First-principles data

Pd<sub>2</sub>MnSi in Cmcm, orthorhombic | r²SCAN | bare Drude plasma energy: 4.66 eV | smallest principal Drude plasma energy ħω_p: 3.91 eV | position of the lowest plasmon resonance: 16.58 eV | α<sub>s</sub> (opaque sample): 44 % | fraction of daylight transmitted by a 10-nm-thick film: 27 % | width of the hyperbolic region: 0.00 eV
La<sub>2</sub>Ni<sub>2</sub>Sb in P4/mbm, tetragonal | r²SCAN | bare Drude plasma energy: 3.06 eV | smallest principal Drude plasma energy ħω_p: 2.53 eV | position of the lowest plasmon resonance: 12.74 eV | α<sub>s</sub> (opaque sample): 43 % | fraction of daylight transmitted by a 10-nm-thick film: 25 % | width of the hyperbolic region: 0.00 eV
CaZnAl<sub>3</sub> in I-4m2, tetragonal | r²SCAN | bare Drude plasma energy: 4.69 eV | smallest principal Drude plasma energy ħω_p: 2.89 eV | position of the lowest plasmon resonance: 13.17 eV | α<sub>s</sub> (opaque sample): 40 % | fraction of daylight transmitted by a 10-nm-thick film: 15 % | width of the hyperbolic region: 0.08 eV
NbWMoMn in F-43m, cubic | r²SCAN | bare Drude plasma energy: 3.27 eV | position of the lowest plasmon resonance: 11.07 eV | −ε′/ε″ (633 nm): 0.01 | α<sub>s</sub> (opaque sample): 35 % | fraction of daylight transmitted by a 10-nm-thick film: 12 % | average imaginary part of the interband relative permittivity (800–2500 nm): 58
Hf2WZn in P4/mmm | r²SCAN | bare Drude plasma energy: 4.74 eV | smallest principal Drude plasma energy ħω_p: 3.89 eV | position of the lowest plasmon resonance: 19.32 eV | α<sub>s</sub> (opaque sample): 46 % | fraction of daylight transmitted by a 10-nm-thick film: 29 % | width of the hyperbolic region: 0.00 eV
Y<sub>4</sub>AuAl<sub>3</sub> in P4/mmm, tetragonal | r²SCAN | bare Drude plasma energy: 3.38 eV | smallest principal Drude plasma energy ħω_p: 2.58 eV | position of the lowest plasmon resonance: 13.10 eV | −ε′/ε″ (633 nm): 0.12 | α<sub>s</sub> (opaque sample): 42 % | fraction of daylight transmitted by a 10-nm-thick film: 21 %
CaPd<sub>6</sub>Sn<sub>6</sub> in Immm, orthorhombic | r²SCAN | bare Drude plasma energy: 3.52 eV | smallest principal Drude plasma energy ħω_p: 2.52 eV | position of the lowest plasmon resonance: 14.20 eV | −ε′/ε″ (633 nm): 0.09 | α<sub>s</sub> (opaque sample): 40 % | fraction of daylight transmitted by a 10-nm-thick film: 22 %
LaRu<sub>4</sub>B<sub>4</sub> in P4<sub>2</sub>/n, tetragonal | r²SCAN | bare Drude plasma energy: 2.26 eV | smallest principal Drude plasma energy ħω_p: 2.11 eV | position of the lowest plasmon resonance: 17.17 eV | α<sub>s</sub> (opaque sample): 48 % | fraction of daylight transmitted by a 10-nm-thick film: 19 % | width of the hyperbolic region: 0.00 eV
YMg4Pt5 in P4/mmm | r²SCAN | bare Drude plasma energy: 6.20 eV | smallest principal Drude plasma energy ħω_p: 5.64 eV | position of the lowest plasmon resonance: 14.44 eV | −ε′/ε″ (633 nm): 0.99 | α<sub>s</sub> (opaque sample): 28 % | fraction of daylight transmitted by a 10-nm-thick film: 33 %
MgNiPt<sub>2</sub> in Cmmm, orthorhombic | r²SCAN | bare Drude plasma energy: 6.02 eV | smallest principal Drude plasma energy ħω_p: 5.70 eV | −ε′/ε″ (633 nm): 0.41 | α<sub>s</sub> (opaque sample): 33 % | fraction of daylight transmitted by a 10-nm-thick film: 24 % | width of the hyperbolic region: 0.00 eV
BaRh<sub>2</sub>In<sub>2</sub> in P4/nmm, tetragonal | r²SCAN | bare Drude plasma energy: 2.97 eV | smallest principal Drude plasma energy ħω_p: 2.12 eV | position of the lowest plasmon resonance: 10.51 eV | −ε′/ε″ (633 nm): 0.30 | α<sub>s</sub> (opaque sample): 39 % | fraction of daylight transmitted by a 10-nm-thick film: 29 %
MoGa<sub>12</sub>Al<sub>6</sub> in R-3, rhombohedral | r²SCAN | bare Drude plasma energy: 4.69 eV | smallest principal Drude plasma energy ħω_p: 4.51 eV | position of the lowest plasmon resonance: 14.65 eV | −ε′/ε″ (633 nm): 0.44 | α<sub>s</sub> (opaque sample): 27 % | fraction of daylight transmitted by a 10-nm-thick film: 11 %
Sc<sub>5</sub>Pd<sub>4</sub>Al in P4/mmm, tetragonal | r²SCAN | bare Drude plasma energy: 5.13 eV | smallest principal Drude plasma energy ħω_p: 4.08 eV | position of the lowest plasmon resonance: 11.34 eV | −ε′/ε″ (633 nm): 0.48 | α<sub>s</sub> (opaque sample): 41 % | fraction of daylight transmitted by a 10-nm-thick film: 45 %
Ag<sub>4</sub>ZnIn<sub>7</sub> in P-3m1, trigonal | r²SCAN | bare Drude plasma energy: 7.33 eV | smallest principal Drude plasma energy ħω_p: 5.83 eV | position of the lowest plasmon resonance: 10.32 eV | −ε′/ε″ (633 nm): 1.3 | α<sub>s</sub> (opaque sample): 16 % | fraction of daylight transmitted by a 10-nm-thick film: 16 %
MgAu<sub>2</sub>Sb in P4/mmm, tetragonal | r²SCAN | bare Drude plasma energy: 5.80 eV | smallest principal Drude plasma energy ħω_p: 3.55 eV | position of the lowest plasmon resonance: 10.37 eV | α<sub>s</sub> (opaque sample): 37 % | fraction of daylight transmitted by a 10-nm-thick film: 14 % | width of the hyperbolic region: 0.05 eV
V<sub>3</sub>Mo<sub>3</sub>Ge<sub>2</sub> in R32, rhombohedral | r²SCAN | bare Drude plasma energy: 3.02 eV | position of the lowest plasmon resonance: 22.00 eV | α<sub>s</sub> (opaque sample): 38 % | fraction of daylight transmitted by a 10-nm-thick film: 12 % | width of the hyperbolic region: 0.00 eV | average imaginary part of the interband relative permittivity (800–2500 nm): 51